When monoclinic WMo₃S₈ (Pm) is calculated with rev-vdW-DF2, the volume of the unit cell is 220.6 Å³ and the number of formula units Z is 1.
We ran DFT (PBEsol) on triclinic NaNbO₃ (P-1) and found that its volume of the unit cell (Z = 8) is 548.4 Å³.
We ran MACE-MPA-0 (machine-learned potential) on CuNiMn4O8 (F-43m) and found that its volume of the unit cell is 634.4 Å³ and its number of atoms in the cell is 56.
We ran DFT (r2SCAN) on tetragonal RuNi₂Ge₃ (P4/mmm) and found that its volume of the unit cell is 77.83 Å³ and its number of formula units Z is 1.
We ran rVV10 on monoclinic C₃H₆MoN₂O₆ (P2₁/m) and found that its volume of the unit cell (Z = 2) is 380.4 Å³ and its volume per atom is 10.57 Å³.
We ran SevenNet-0 (machine-learned potential) on orthorhombic Be₃CdO₄ (Amm2) and found that its volume of the unit cell is 153.7 Å³ and its number of atoms in the cell is 16.
We ran DFT (r2SCAN) on orthorhombic Pu₂Pt₃ (Fdd2) and found that its volume of the unit cell (Z = 8) is 833.2 Å³ and its volume per atom is 20.83 Å³.
We ran DFT (r2SCAN) on orthorhombic Cd₂TaNbO₇ (Imma) and found that its volume of the unit cell is 561.0 Å³ and its number of atoms in the cell is 44.
When orthorhombic Li₄NiN₂ (Immm) is calculated with DFT (PBEsol) (remark: not the ground state), the volume of the unit cell is 168.8 Å³, the number of formula units Z is 2 and the volume per atom is 12.05 Å³.
When rhombohedral PdFe (R-3m) is calculated with DFT (PBE), the volume of the unit cell (hexagonal axes, 6 atoms) is 83.85 Å³.
We ran DFT (LDA) on hexagonal ScIn₂P₂Bi (P-6m2) and found that its volume of the unit cell is 170.5 Å³ and its number of atoms in the cell is 6.
We ran MACE-MPA-0 (machine-learned potential) on KBaSrO6I (R3) and found that its volume of the unit cell (hexagonal axes, Z = 3) is 570.2 Å³ and its volume per atom is 19.01 Å³.